Computed values

formula, symmetry, method, result
Nb2Ti, P63/mmc, rMS-RPBEl, conventional cell volume (Z = 4) 222.0 Å³
Al2ZnAu2, Pmmn, PET-OMat-S (machine-learned potential), conventional cell volume 176.9 Å³; number of formula units Z 2
ScBi3O6, P21/c, LDA, conventional cell volume 284.7 Å³; number of atoms in the cell 20
Sn2GeSiO8, Pm, PBE+D3(BJ), conventional cell volume 127.5 Å³; number of atoms in the cell 12